{"compound": "Ti3Nb2Ge4", "space_group": "Pnma, #62", "method": "r²SCAN", "states at the Fermi level per eV per atom of its element (Ti 3d)": 0.46, "states at the Fermi level per eV per atom of its element (Nb 4d)": 0.41, "states at the Fermi level per eV per atom of its element (Ge 4s)": 0.005, "states at the Fermi level per eV per atom of its element (Ge 4p)": 0.057}
{"compound": "Ba2AgGeSi2", "space_group": "Fmmm, #69", "method": "r²SCAN", "states at the Fermi level per eV per atom of its element (Ba 5d)": 0.25, "states at the Fermi level per eV per atom of its element (Ag 4d)": 0.013, "states at the Fermi level per eV per atom of its element (Ge 4s)": 0.011, "states at the Fermi level per eV per atom of its element (Ge 4p)": 0.075, "states at the Fermi level per eV per atom of its element (Si 3p)": 0.15}
{"compound": "ZrGa", "space_group": "I41/amd", "method": "r²SCAN", "highest mode slope [cm-1/GPa]": 3.6, "highest mode Gruneisen parameter": 1.74, "least Gruneisen parameter of modes from 50 cm-1": 0.9, "bulk modulus [GPa]": 122}
{"compound": "NiCu10Al3", "space_group": "P3m1", "system": "at 8 GPa", "method": "PBEsol", "volume [Å³/atom]": 11.5}
{"compound": "AgGa5Te8", "space_group": "C2, #5", "system": "hole transport", "method": "r²SCAN + spin-orbit coupling", "remark": "The undoped crystal's own electrons and holes change the coefficient by 10 μV/K or more up to 10¹⁸ per cm³ at 300 K, up to 10¹⁹ at 600 K and up to 10²⁰ at 900 K, and the second set's often at heavier doping and lower temperature too. Those values, of which some even have their sign reversed, hang on the gap, and on giving electrons and holes the same relaxation time. r2SCAN usually makes a gap too narrow. HSE06 gives these bands a gap of 0.56 eV", "Seebeck coefficient at 600 K (doping 1e+18 per cm³) [μV/K]": -76, "Seebeck coefficient at 600 K (doping 1e+19 per cm³) [μV/K]": 271, "Seebeck coefficient at 600 K (doping 1e+20 per cm³) [μV/K]": 198, "Seebeck coefficient at 600 K (doping 1e+21 per cm³) [μV/K]": 60}
{"compound": "LaPd2ZnGa", "space_group": "I-4m2", "method": "r²SCAN", "reflectance (450 nm) [%]": 48, "reflectance (550 nm) [%]": 55, "reflectance (633 nm) [%]": 66, "reflectance (650 nm) [%]": 66}
{"compound": "Ni2PtF8", "space_group": "C2/m", "method": "r²SCAN+U", "gap slope with pressure [meV/GPa]": 4.8, "computed gap slope with log volume [eV]": -0.41, "computed least direct gap slope with log volume [eV]": -0.41, "log moment slope with log volume": 0.01, "hydrostatic bulk modulus [GPa]": 84.9}
{"compound": "Rb2YNp3O12", "space_group": "C2/m, #12", "method": "r²SCAN", "states at Fermi level with spin-orbit coupling [per eV per atom]": 0.55}